Computed values

monoclinic WO₂ClF (Cc) by r²SCAN+D4 -> vacuum level difference across the freestanding monolayer 0.62 eV